{"compound": "Sr2HgUS5", "space_group": "No. 36", "method": "r2SCAN+rVV10", "U magnetic moment [μ_B]": 1.89}
{"compound": "Li2Ba3PaO6", "space_group": "No. 164", "method": "r2SCAN meta-GGA", "V/N [Å^3/atom]": 18.9}
{"compound": "Ag6AsPO8", "space_group": "No. 146", "method": "evGW0@r2SCAN", "calculated direct gap Eg,dir [eV]": 2.088}
{"compound": "HfTaNb2Ge2", "space_group": "I4mm", "method": "r2SCAN+SOC", "electronic DOS in a window of about ±0.2 eV centered on the Fermi energy [states/eV per atom]": 0.341}
{"compound": "Ag8Zn3Al2", "space_group": "No. 12", "method": "r2SCAN meta-GGA", "average Bader volume of Ag [Å3]": 20.0, "average Bader volume of Zn [Å3]": 14.7, "average Bader volume of Al [Å3]": 10.4}
{"compound": "SrCaMgSbAs", "space_group": "No. 36", "method": "r2SCAN+rVV10", "band gap pressure coefficient [meV/GPa]": -24.3, "calculated change in band gap per unit volumetric strain [eV]": 1.03, "calculated hydrostatic deformation potential of the lowest direct gap (dE/d ln V) [eV]": 0.82, "bulk modulus under hydrostatic loading [GPa]": 42.3}
{"compound": "LuY15O24", "space_group": "No. 5", "method": "r2SCAN meta-GGA", "compression modulus [GPa]": 150}
{"compound": "AgCuZnSnTe4", "space_group": "No. 82", "system": "p-type conduction", "method": "r2SCAN + SOC", "remark": "The undoped crystal's own electrons and holes change the coefficient by 10 μV/K or more up to 10²⁰ per cm³ at 300 K, up to 10²⁰ at 600 K and up to 10²⁰ at 900 K, and the second set's often at heavier doping and lower temperature too. Those values, of which some even have their sign reversed, hang on the overlap, and on giving electrons and holes the same relaxation time. r2SCAN can close a real gap. HSE06 gives these bands a gap of 0.24 eV", "thermopower at 900 K for a doping level of 1e+18 cm⁻³ [μV/K]": -20, "thermopower at 900 K for a doping level of 1e+19 cm⁻³ [μV/K]": -14, "thermopower at 900 K for a doping level of 1e+20 cm⁻³ [μV/K]": 44, "thermopower at 900 K for a doping level of 1e+21 cm⁻³ [μV/K]": 99}
{"compound": "MgSnP2", "space_group": "P-4m2", "system": "bands: hse06, direction: fastest, kelvin: 300, field: 20, length: 50", "method": "ensemble Monte Carlo (on r2SCAN's valleys corrected by HSE06)", "μe along the field (Monte Carlo) [cm²/Vs]": 1800}
{"compound": "schoenite (K2Mg(SO4)2·6H2O)", "method": "r2SCAN meta-GGA", "conduction-band Fröhlich electron–phonon coupling constant": 3.61, "conduction-band polaron binding energy [meV]": 195, "electron-polaron mass m_pol [m₀]": 1.2, "mean energy of the longitudinal polar phonons [meV]": 51}
{"compound": "SrWMnP2", "space_group": "No. 119", "method": "r2SCAN + SOC", "Mn orbital moment for magnetization along the c axis [μ_B]": 0.080, "P orbital moment for magnetization along the c axis [μ_B]": 0.006}
{"compound": "Rb2K3IrO6", "space_group": "No. 12", "method": "r2SCAN meta-GGA", "shear modulus μ [GPa]": 18.2, "Young's modulus E [GPa]": 46.8, "transverse contraction ratio": 0.29, "density [g/cc]": 4.47, "bulk modulus under hydrostatic loading [GPa]": 35.6, "universal anisotropic index": 2.0}
{"compound": "UHTeI", "space_group": "No. 160", "method": "HSE06 hybrid DFT", "calculated band gap [eV]": 1.72}
{"compound": "Au2ZrGa", "space_group": "No. 139", "method": "r2SCAN meta-GGA", "intensity reflection coefficient at 450 nm [%]": 55, "intensity reflection coefficient at 550 nm [%]": 59, "intensity reflection coefficient at 633 nm [%]": 60, "intensity reflection coefficient at 650 nm [%]": 60}
{"compound": "RbAu(SO4)2", "space_group": "No. 2", "system": "evaluated at temperature T = 300 K", "method": "r2SCAN meta-GGA", "lattice thermal conductivity [W m⁻¹ K⁻¹]": 1.2, "κ_lat without phonon-isotope scattering [W m⁻¹ K⁻¹]": 1.2, "phonon thermal conductivity κph in grains of size 100 nm [W m⁻¹ K⁻¹]": 1.1, "ρc_v [MJ/(m³ K)]": 1.86}
{"compound": "KSc(CO3)2", "space_group": "R-3", "method": "HSE06 hybrid DFT", "calculated minimum direct band gap [eV]": 5.80, "calculated fundamental gap including spin–orbit effects [eV]": 5.80}
{"compound": "Rb3TlNp3S8", "space_group": "R-3m", "method": "r2SCAN+rVV10", "average electron effective mass [m₀]": 19.00}
{"compound": "Ba2BiInSe5", "space_group": "No. 36", "method": "r2SCAN + SOC", "S_undoped(900 K) [μV/K]": -255}
{"compound": "Y3Rh2", "space_group": "No. 164", "method": "r2SCAN meta-GGA", "average Bader volume of Y [Å3]": 17.4, "average Bader volume of Rh [Å3]": 33.0}
{"compound": "Pb6Sb2O13", "space_group": "No. 44", "method": "r2SCAN meta-GGA", "me*[100] [m₀]": 0.35, "electron effective mass along the c axis [m₀]": 0.41, "electron mass parallel to the b-axis [m₀]": 0.44}
{"compound": "ordered ScAs0.25P0.75", "space_group": "No. 65", "method": "r2SCAN meta-GGA", "resistivity at 300 K with current parallel to a [micro-ohm cm]": 19, "b-axis resistivity at 300 K [micro-ohm cm]": 17, "c-axis resistivity at 300 K [micro-ohm cm]": 19}
{"compound": "IrS4", "space_group": "No. 14", "system": "Ir-193 Moessbauer spectrometry", "method": "r2SCAN+rVV10", "Ir isomer shift relative to Ir metal [mm/s]": -0.35}
{"compound": "Nb2FeIn", "space_group": "No. 123", "method": "r2SCAN meta-GGA", "Nb 4d contribution to N(EF) in states per eV per Nb atom": 0.58, "Fe 3d contribution to N(EF) in states per eV per Fe atom": 0.35, "In 5s contribution to N(EF) in states per eV per In atom": 0.018, "In 5p contribution to N(EF) in states per eV per In atom": 0.13}
{"compound": "BaSrZnWO6", "space_group": "No. 225", "system": "random mixed crystal", "method": "r2SCAN meta-GGA", "remark": "The cell didn't keep the structure that is given, since the atoms of one kind of site moved 0.11 Å together, so its values are those of a distorted form", "avg. interatomic distance for bonded Ba–O pairs [Å]": 2.86, "avg. interatomic distance for bonded Sr–O pairs [Å]": 2.82}
{"compound": "Ca4AsPO", "space_group": "No. 107", "method": "r2SCAN meta-GGA", "enthalpy of formation [eV/atom]": -1.93}
{"compound": "MgHfZnGa", "space_group": "No. 47", "method": "PET-OMat-S (machine-learned potential)", "shear modulus (VRH average) [GPa]": 51.02, "VRH-averaged elastic modulus E [GPa]": 127.9, "VRH Poisson's ratio": 0.254, "longitudinal acoustic velocity (polycrystalline average) [km s⁻¹]": 4.424, "vt (polycrystal) [km s⁻¹]": 2.541, "Debye temperature from elastic constants [K]": 322.1}
{"compound": "IrRh3", "space_group": "Pm-3m", "system": "(111) surface, 10.9 Å film", "method": "HSE12s", "remark": "doubtful: it includes the strain energy of another functional's geometry", "surface energy per unit area [J m⁻²]": 2.38}
{"compound": "Pd2Ni3Sn2", "space_group": "No. 166", "method": "MACE-MPA-0 (machine-learned potential)", "frequency of the lowest Γ-point optical mode (negative values denote imaginary frequencies) [cm⁻¹]": 62.45}
{"compound": "FePdPt2", "space_group": "No. 123", "system": "+0.75% axial strain in the [110] direction", "method": "LAK", "total magnetic moment per atom [Bohr magnetons per atom]": 1.20}
{"compound": "Sc5SiSe4", "space_group": "No. 87", "method": "r2SCAN meta-GGA", "V/N [Å^3/atom]": 20.5}
{"compound": "HfRuCoAl", "space_group": "No. 216", "method": "DFT (PBEsol)", "enthalpy of formation [eV/atom]": -0.67}
{"compound": "SrTeO3", "space_group": "P21/c", "system": "no spin", "method": "r2SCAN meta-GGA", "density [g/cc]": 5.11, "E_coh [eV/atom]": 4.59, "experiment": "SrTeO3 (phase not stated): density = 4.82 g/cm³"}